DFT results

| Compound | Symmetry | Theory | Result |
|---|---|---|---|
| orthorhombic TiSI | Pmmn | r²SCAN+rVV10 | unit-cell volume (6 atoms) 151.6 Å³; volume per atom 25.26 Å³ |
| trigonal CuLaMgP2 | P3m1 | r²SCAN | unit-cell volume (5 atoms) 102.9 Å³; volume per atom 20.57 Å³ |
| trigonal Ge3C | P3m1 | GGA-PBE | cell volume V (Z = 2) 155.2 Å³ |
| cubic Zn3PtBa | Pm-3m | r²SCAN | volume of the unit cell 116.9 Å³; number of formula units Z 1 |